Li8O9Ta2 (space group P-1, No. 2), tantalum antisite on the lithium site, site 2i at 0.29 0.63 0.05 by HSE06 hybrid DFT (remark: further charges may be stable) → transition level above valence band (-1/-2) 5.41 eV, transition level below conduction band (-1/-2) 0.15 eV
AtCl2La (space group P2_1/m, No. 11) by HSE06 hybrid DFT → calculated band gap 3.5 eV
rock-salt CeN (100) by DFT-LDA → surface energy 1.2 J/m²
AcGaO8P2 (space group P-3, No. 147) by r2SCAN meta-GGA → energy above hull 17 meV/atom, cohesive energy 5.79 eV/atom, density 5.49 g/cm³, formation energy with spin-orbit coupling -2.803 eV/atom
CdZnTe2 (space group Cm), N on Te's site, site 2a at 0.81 0 0.8 by r2SCAN+rVV10 with HSE06 band edges → transition level above valence band (0/-1) 0.07 eV, transition level below conduction band (0/-1) 1.77 eV
Ge2MnZr2 (space group P4/mbm, No. 127) by r2SCAN meta-GGA → site moments (Zr) -0.22 μB, site moments (Mn) 3.60 μB
CaN10Si7 (space group Pc, No. 7) by r2SCAN meta-GGA → refractive indices for light polarised (along b) 1.961, refractive indices for light polarised (at θ = 24° from z and φ = 0° from x) 1.963, refractive indices for light polarised (at θ = 66° from z and φ = 180° from x) 1.981
P4/mmm TiAl(101) on R3c BiAlO3(11-20) by r2SCAN+rVV10 → shortest distance across 1.81 Å
CuF6Pt (space group R-3, No. 148), -2% uniaxial strain along [0001] by DFT (PBEsol) → net moment 0.1 μB per atom
SbO(PO4) (space group C2/c), (110) surface, ending in O over P by r2SCAN meta-GGA → filled surface states above valence top 1.89 eV, tensile surface stress averaged over directions 0.9 N/m
Cu3MnO14V4 (space group P1, No. 1) by r2SCAN+U → energy above hull 5 meV/atom, density 3.76 g/cm³
Ca2MoO6Sn (space group P2_1/c, No. 14) by r2SCAN meta-GGA (remark: without LO-TO splitting) → top optical phonon 729 cm⁻¹